Calculated properties

Q: What does AM05 give for Ba2CdOsO6 (space group Fm-3m) (remark: another spin order may be lower)?
A: The total magnetic moment is 2.02 μB per formula unit.

Task: estimate the r²SCAN result for smithsonite (zinc carbonate) (space group R-3c, no. 167).
Answer: net magnetic moment 0.00 μB/formula unit

Q: What does r2SCAN+rVV10 give for AlHS (space group Pnnm, no. 58)?
A: The net moment is 0.00 μB/formula unit.

Q: What does r2SCAN+rVV10 give for ScVTe2 (space group P-3m1, no. 164)?
A: The magnetic moment is 2.50 μB per formula unit.

Q: What does r2SCAN+rVV10 give for BaSn2Bi (space group P4/mmm, no. 123)?
A: The total spin moment is 0.00 μB per formula unit.

Task: estimate the r2SCAN+U result for LuCu4Al7O16 (space group P2/m, no. 10).
Answer: magnetic moment 0.00 μB/formula unit

Q: What does r²SCAN give for Ta4ReAu2 (space group I4/mmm, no. 139)?
A: The net moment is 0.00 μB/formula unit.

Task: estimate the HSE result for Sr3(CN2)2Te (space group Pnnm, no. 58).
Answer: total spin moment 0.00 μB/formula unit

Q: What does r²SCAN give for Y5Mn3Sb8 (space group R-3m) (remark: another spin order may be lower)?
A: The total spin moment is 12.42 μB/formula unit.

Task: estimate the r²SCAN result for SrNi3Cr4O12 (space group Im-3) (remark: another spin order may be lower).
Answer: net magnetic moment 2.02 μB per formula unit

Q: What does r²SCAN give for RbEuHf2O6 (space group P-31m, no. 162) (remark: the magnetic order is undecided)?
A: The M_tot per f.u. is 6.0 μ_B.

Q: What does r2SCAN+U give for SrCoF4 (space group Ama2, no. 40)?
A: The total magnetic moment is 0.00 μB per formula unit.

Q: What does r²SCAN give for Cu2NiO3 (space group C2/c, no. 15)?
A: The total magnetic moment is 0.00 μB/formula unit.

Task: estimate the r²SCAN result for KRh2P2 (space group I4/mmm).
Answer: total spin moment 0.00 μB per formula unit

Task: estimate the GGA-PBE result for CsMn2F6 (space group Fd-3m, no. 227).
Answer: magnetic moment 9.0 μB per formula unit

Task: estimate the PW91 result for MnNiGaSn (space group F-43m, no. 216) (remark: another spin order may be lower).
Answer: net magnetic moment 3.93 μB per formula unit

Q: What does r2SCAN+rVV10 give for Tl2SnS3 (space group C2/m, no. 12)?
A: The magnetic moment is 0.00 μB/formula unit.

Task: estimate the r²SCAN result for Ti6Fe7Zn5 (space group R-3m).
Answer: total spin moment 8.88 μB per formula unit

Q: What does HSE give for orthorhombic YFeO3 (space group Pnma) (remark: doubtful: the run may have ended in a false, metastable or unconverged electronic or spin state; other calculations of this phase find no net moment)?
A: The net moment per formula unit is 3.0 μB.

Q: What does r²SCAN give for ScMn9Si6 (space group Amm2, no. 38)?
A: The net magnetic moment is 24.02 μB per formula unit.

Q: What does GGA-PBE give for CaZn3Mn4O12 (space group Im-3)?
A: The magnetic moment is 0.00 μB per formula unit.

Q: What does r2SCANh give for aurous cyanide (space group P6mm, no. 183)?
A: The net moment per formula unit is 0.00 μB.

Task: estimate the r2SCAN+rVV10 result for Mn5Co3 (space group Im-3m, no. 229).
Answer: magnetic moment 13.95 μB/formula unit

Task: estimate the MGGAC result for Co4Al3Si (space group P4/mmm, no. 123).
Answer: total magnetic moment 1.63 μB/formula unit